DFT results

* VTiO3 (No. 161): r²SCAN+U (remark: without scattering by spins) lattice thermal conductivity along a at 300 K by the Boltzmann equation in r2SCAN+U 14.05 W/(m K), lattice thermal conductivity along b at 300 K by the Boltzmann equation in r2SCAN+U 14.05 W/(m K), lattice thermal conductivity along c at 300 K by the Boltzmann equation in r2SCAN+U 16.82 W/(m K), lattice thermal conductivity in its best direction at 300 K by the Boltzmann equation in r2SCAN+U 16.82 W/(m K), mean lattice thermal conductivity with one isotope of each element at 300 K by the Boltzmann equation in r2SCAN+U 15.05 W/(m K)
* In7Te10 (R32): r²SCAN+rVV10 rms displacement along one axis at 298 K (In) 0.138 Å, rms displacement along one axis at 298 K (Te) 0.146 Å
* C14H10Ga2Cl4O4 (No. 2): r²SCAN+D4 calculated smallest direct gap 3.337 eV
* α-quartz germanium dioxide (No. 152), complex of a Hf-on-Ge substitution and a missing Ge atom (HfGe–VGe): HSE (remark: Hf_Ge–v_Ge(-4) may not be converged; shallow levels aren't counted) lowest stable charge -4 e
* In0.5Al0.125Ga0.375As/InP (substrate: InP(001)): HSE06+SOC electron barrier from the first layer into the second 0.183 eV, hole barrier from the first layer into the second 0.377 eV, calculated first layer's gap 0.825 eV, calculated second layer's gap 1.384 eV
* Ga3CoCe8 (No. 186): r²SCAN field gradient Vzz (Co) 11.6 ×10²¹ V/m², field gradient's asymmetry (Co) 0.00, quadrupole coupling size (Co) 118 MHz, highest NQR line (Co) 25.3 MHz, field gradient Vzz (Ga) -1.29 ×10²¹ V/m², field gradient's asymmetry (Ga) 0.02
* AgLuSe2 (No. 19), at 300 K: r²SCAN lattice thermal conductivity (a) 0.85 W/(m K), lattice thermal conductivity (b) 0.76 W/(m K), lattice thermal conductivity (c) 0.91 W/(m K)
* C14H10O2 (No. 2): r²SCAN+rVV10 electron density of states mass 4.5 m_e, effective density of conduction states at 300 K 2.4e+20 per cm³, distance to the next conduction band 0.14 eV, hole mass 3.1 m_e, hole density of states mass 3.7 m_e, effective density of valence states at 300 K 1.8e+20 per cm³
* CuNa2As (No. 63): r²SCAN+SOC (remark: The undoped crystal's own electrons and holes change the coefficient by 10 μV/K or more up to 10¹⁹ per cm³ at 900 K, and the second set's often at heavier doping and lower temperature too. Those values hang on the gap, and on giving electrons and holes the same relaxation time. r2SCAN usually makes a gap too narrow. HSE06 gives these bands a gap of 1.27 eV) undoped conductivity over relaxation time (600 K) 0.0020 ×10¹⁸ per Ω m s, undoped conductivity over relaxation time (900 K) 0.066 ×10¹⁸ per Ω m s
* SnInRh3 (No. 166), partner: GaN(10-10): r²SCAN+rVV10 work of adhesion to GaN(10−10) by r2SCAN+rVV10 2.22 J/m²
* Nb10C7 (No. 12), interstitial H atom (H_i): r²SCAN binding energy of one added H atom 0.55 eV, volume that one added H atom takes up 0.2 Å³, change of the cell's net moment with one H atom added 0.00 μB
* AlBiBa2S5 (No. 36): r²SCAN and r²SCAN+rVV10 (remark: signs depend on the cell's orientation) electrons' part of the Pockels coefficient (r51) -0.09 pm/V, electrons' part of the Pockels coefficient (r23) -0.66 pm/V, electrons' part of the Pockels coefficient (r33) -0.60 pm/V, electrons' part of the Pockels coefficient (r13) -0.08 pm/V, electrons' part of the Pockels coefficient (r42) -0.71 pm/V
* BaH2O (No. 129): r²SCAN electrons per atom (filled shells, Ba 5p) 5.9, band centre from the valence band top (filled shells, Ba 5p) -11.37 eV, electrons per atom (filled shells, O 2p) 5.3, band centre from the valence band top (filled shells, O 2p) -3.11 eV, electrons per atom (filled shells, H 1s) 1.0, band centre from the valence band top (filled shells, H 1s) -1.33 eV
* Ir6Zn5Ga (Immm): r²SCAN interband ε2 (0.5 eV) 37, interband ε2 (0.75 eV) 18, interband ε2 (1 eV) 9.0, interband ε2 (1.25 eV) 4.6, interband ε2 (1.5 eV) 3.6, interband ε2 (2 eV) 6.1
* C8H2Ag5N5O9 (No. 2): HSE calculated band gap 2.78 eV
* ZnCuPtTi (No. 216): r²SCAN volume 14.1 Å³/atom
* V2AlC (0001) (P63/mmc) on a GeO2 (10-11) (P3121) substrate: r²SCAN+rVV10 (remark: this method failed a lab check: work of separation) work of separation 3.05 J/m²
* Hf6C5 (No. 12): r²SCAN formation energy -1.04 eV/atom
* Sr3RuC3N3 (No. 176), (0001)-oriented surface, terminated by Sr3RuC3N3 over Sr3RuC3N3: r²SCAN outer atoms move out from slab middle (Sr) -0.17 Å, outer atoms move out from slab middle (Ru) -0.02 Å, outer atoms move out from slab middle (C) 0.07 Å, outer atoms move out from slab middle (N) 0.14 Å
* MnFeNiGa (F-43m): WC density of states within about 0.2 eV of the Fermi level 0.627 states/eV per atom, mean Fermi velocity 1.628 10⁵ m/s, spin polarisation near the Fermi level 84.62 %, largest spin moment on one atom 2.705 μB
* W2InGaO8 (Imm2), at 6 GPa: GGA-PBEsol density of states within about 0.4 eV of the Fermi level 0.436 states/eV per atom
* AlMn8Zr2Hf (No. 156): r²SCAN formation energy -0.16 eV/atom
* FeCl2 (ferrous chloride) (No. 12): r²SCAN+U+rVV10 energy above hull 0.0 meV/atom, density 3.26 g/cm³ [measured: FeCl2 (lawrencite, R-3m): density 3.212 g/cm³ (298 K, X-ray diffraction)]
* Ag2SO4 (silver sulfate) (No. 121): r²SCAN+SOC undoped conductivity over relaxation time (a, 900 K) 0.0017 ×10¹⁸ per Ω m s, undoped conductivity over relaxation time (c, 900 K) 0.00099 ×10¹⁸ per Ω m s
* Sr3Si2As4 (No. 15): HSE calculated least direct gap 1.49 eV, calculated band gap with spin-orbit coupling 1.47 eV
* CoBaSeSO8 (No. 8), spins 120° spiral: vdW-DF-cx+U largest spin moment on one atom 2.796 μB
* Ni5As (No. 65): GGA-PBEsol volume 10.8 Å³/atom
* AlZrSc6 (No. 65): r²SCAN magnetic moment 0.00 μB/atom
* WTeS (No. 216): r²SCAN interband ε2 (3 eV) 7.6, interband ε2 (5 eV) 9.4
* K2SnS2 (P21/c): r²SCAN+rVV10 formation energy -1.08 eV/atom
* TiScP2 (No. 166): MACE-MPA-0 (machine-learned potential) (remark: without LO-TO splitting) highest zone-center phonon 362 cm-1
* Pb2Sr2NaB3N6 (No. 69): revTPSS (remark: doubtful) hole mass (harmonic mean over directions) 0.537 m_e